| Formula | Symmetry | Case | Functional | Remark | Result |
|---|---|---|---|---|---|
| PtVTi2 | No. 131 | - | DFT (r2SCAN) | - | ΔHf -0.63 eV per atom |
| benitoite-type BaSi4O9 | - | - | GW (G0W0 from r²SCAN) | - | theoretical bandgap 7.65 eV |
| GaNb14Ta | No. 123 | - | DFT (r2SCAN) | - | Ta-5d N(EF) per eV per Ta atom 0.87; Nb-4d N(EF) per eV per Nb atom 1.15; Ga-4s N(EF) per eV per Ga atom 0.10; Ga-4p N(EF) per eV per Ga atom 0.33 |
| NpLi2Cs3Br9 | No. 164 | - | r²SCAN+U | - | principal component of the electric field gradient at the lithium site 0.121 ×10²¹ V/m²; quadrupole asymmetry parameter for lithium 0.00; magnitude of e²qQ/h at the Li site 0.117 MHz; highest zero-field quadrupole resonance frequency of the Li nuclei 0.058 MHz |
| CS2 | No. 64 | - | r²SCAN+D3(BJ) | - | min. optical phonon freq. at Γ (imag. as negative) 38.44 1/cm |
| Bi2BaO5 | No. 63 | - | HSE06 + spin-orbit coupling | - | intrinsic Seebeck coefficient along the c axis at 300 K -3 μV K⁻¹; intrinsic Seebeck coefficient along the c axis at 600 K -5 μV K⁻¹; intrinsic Seebeck coefficient along the c axis at 900 K -8 μV K⁻¹ |
| Sc6C3Se2 | No. 12 | - | DFT (LDA) | - | D_calc 4.30 g/cc; ΔE vs. competing phases -11 meV per atom; DOS at EF 0.59 per eV per atom |
| PuTl2Cl6 | No. 12 | - | r²SCAN+rVV10 shifted to the HSE06 gap | - | n (E ∥ b, λ = 589 nm) 1.99; RI at 589 nm (vibration direction 8° from a) 2.00; refractive index (589 nm, nearly ⊥ ab plane) 2.06 |
| Bi2WO6 | Aea2 | electrons | r²SCAN + spin-orbit coupling | - | Seebeck coefficient α for a doping density of 1e+18/cm³ at 300 K -552 μV K⁻¹; Seebeck coefficient α for a doping density of 1e+19/cm³ at 300 K -355 μV K⁻¹; Seebeck coefficient α for a doping density of 1e+20/cm³ at 300 K -167 μV K⁻¹; Seebeck coefficient α for a doping density of 1e+21/cm³ at 300 K -37 μV K⁻¹ |
| ludwigite-type Ni2MnO5B | - | - | r²SCAN+U | - | Ni 3d PDOS per atom integrated over occupied states 8.2; occupied Ni 3d band centre relative to the VBM -3.33 eV; Mn 3d PDOS per atom integrated over occupied states 4.9; occupied Mn 3d band centre relative to the VBM -3.82 eV; B 2p PDOS per atom integrated over occupied states 1.0; occupied B 2p band centre relative to the VBM -5.85 eV |
| YRhAl | P-62m | - | DFT (r2SCAN) | - | ε2 at 0.5 eV excluding the intraband (Drude) term 76; ε2 at 0.75 eV excluding the intraband (Drude) term 63; ε2 at 1 eV excluding the intraband (Drude) term 37; ε2 at 1.25 eV excluding the intraband (Drude) term 32; ε2 at 1.5 eV excluding the intraband (Drude) term 21; ε2 at 2 eV excluding the intraband (Drude) term 15 |
| Dy3NTe3 | No. 14 | - | r²SCAN+rVV10 | - | DOS effective mass md* of the conduction band 1.8 m₀; electron effective density of states (Nc) at 300 K 5.9e+19 cm⁻³; energy separation between the two lowest conduction bands 0.08 eV; effective hole mass 0.44 m₀; m*_DOS,h 0.52 m₀; Nv at 300 K 9.3e+18 cm⁻³ |
| C9H7AgN2 | No. 4 | - | r²SCAN+rVV10 | - | H 1s PDOS per atom integrated over occupied states 0.7; occupied H 1s band centre relative to the VBM -6.37 eV |
| RuErSr2O6 double perovskite | - | - | DFT (r2SCAN) | - | largest sphere-integrated spin magnetic moment (4f moments omitted) 1.59 μ_B; average spin splitting in the highest 1 eV of occupied states 0.013 eV; splitting between spin-up and spin-down bands averaged over the bottom 1 eV of empty states 0.007 eV; energy change from the most favourable altermagnetic order to the most favourable competing order -0.7 meV per magnetic atom |
| InMgAgF6 | No. 102 | - | GW (G0W0 from r²SCAN) | - | theoretical Eg (direct) 5.56 eV; Z factor at the valence band edge 0.80; quasi-particle pole strength at the conduction band bottom 0.87; theoretical fundamental gap including spin–orbit effects 5.24 eV; theoretical min. direct gap (incl. SOC) 5.49 eV |
| Zn3BeS4 | No. 160 | +0.8% uniaxial strain along [1-100] | DFT (r2SCAN) | - | min. optical phonon freq. at Γ (imag. as negative) 60.68 1/cm; mean high-frequency relative permittivity 5.295; orientationally averaged refractive index in the long-wavelength limit 2.301 |
| CuNiMg4La2 | No. 38 | - | DFT (r2SCAN) | - | unscreened plasma energy ħω_pl 3.0 eV; rms Fermi velocity 0.40 ×10⁶ m/s; ħω_ln 11 meV; Allen–Dynes root-mean-square phonon frequency ω2 15 meV; λ⟨ω²⟩ 76 meV²; energy below which phonons contribute 50% of the EPC constant λ 10 meV |
| Sc2LaTe4 | No. 63 | - | r²SCAN+rVV10 | - | occupied Te 5s band centre relative to EF -12.19 eV; Te 5p PDOS per atom integrated over occupied states 4.6; occupied Te 5p band centre relative to EF -3.82 eV |
| B2 PdAl | Pm-3m | (111) surface, ending in Pd over Al and, on the other side, ending in Al over Pd | DFT (r2SCAN) | - | average surface energy 1.63 J m⁻²; mean tensile surface stress τ (in-plane average) 2.3 N/m |
| C10H8Br2CdN2 | No. 15 | - | r²SCAN+rVV10 | - | E_hull 190 meV per atom; atomization energy per atom 4.91 eV per atom; D_calc 2.57 g/cc |
| Zn16Cd16OTe31 | No. 35 | (111) slab | DFT (r2SCAN) | - | surface energy per unit area 0.26 J m⁻² |
| Rb2LiTaSe4 | Fddd | - | r²SCAN+rVV10 | - | Bader partial charge averaged over Rb sites 0.83 e; Bader partial charge averaged over Li sites 0.87 e; Bader partial charge averaged over Ta sites 1.78 e; Bader partial charge averaged over Se sites -1.08 e |
| amorphous Zn78In14Sn8 oxide | - | - | r²SCAN with HSE06's shift | a learned potential made the glass | index of refraction at 633 nm 2.108 |
| CrInF5 | No. 71 | - | r²SCAN+U | - | net spin moment 0.00 μB/atom |
| SnRhLi4O6 | No. 5 | - | r²SCAN shifted to the HSE06 gap | - | long-wavelength refractive index 2.24; optical dielectric constant 5.04; index of refraction at 589 nm 2.76; zero-frequency electronic birefringence Δn(0) 0.436; refractive-index anisotropy at 589 nm 2.959; E_onset (direct absorption, α = 1/μm) 1.87 eV |
| WSr3O6 | No. 14 | Ho substituting for Sr (Ho_Sr), site 2a at 0 0 0 | r²SCAN with HSE06 band edges | further charges may be stable | number of unpaired electrons outside 4f shells in charge state +1 0.00; number of unpaired electrons outside 4f shells in charge state 0 1 |
| InSbSe | No. 6 | - | r²SCAN+rVV10 | - | volume 33.4 Å³/atom |
| AlCu3La4 | No. 25 | - | DFT (r2SCAN) | - | ΔHf -0.18 eV per atom |
| La2Rh2CuGe3 | Amm2 | - | DFT (r2SCAN) | - | DOS at the Fermi level 0.56 per eV per atom |
| ordered Mg0.5Hg0.5Te | No. 43 | - | DFT-PBEsol | - | volume 33.9 Å³/atom |
| GaRh5Sc2B2 | No. 127 | - | DFT (r2SCAN) | - | elastic shear modulus 102 GPa; Young modulus 264 GPa; negative ratio of transverse to axial strain 0.29; D_calc 8.81 g/cc; bulk modulus B 212 GPa; universal anisotropy factor AU 0.06 |
| Ag2SnTiS4 | Pmn21 | (010) surface, 13.1 Å film | DFT (r2SCAN) | - | CBM depth below vacuum 4.39 eV |